r2SCAN predicts that Nb2RhPt [P4/mmm] has a CIELAB lightness L* of 84, a CIE 1976 a* coordinate of -1, a b* (CIELAB color) of 4 and a C* of 4.

r2SCAN predicts that Ni6AuZnN2 [Fm-3m] has a CIELAB lightness L* of 66, a CIE 1976 a* coordinate of -2, a b* (CIELAB color) of -1 and a C* of 3.

r2SCAN predicts that CaCuZn3 [Cmcm] has a CIELAB lightness L* of 83, a CIE 1976 a* coordinate of 4, a b* (CIELAB color) of -1 and a C* of 4.

r2SCAN gives CaIn6Sn2 [P-3m1] a CIELAB lightness L* of 93, a CIE 1976 a* coordinate of 0.00, a b* (CIELAB color) of 1 and a C* of 1.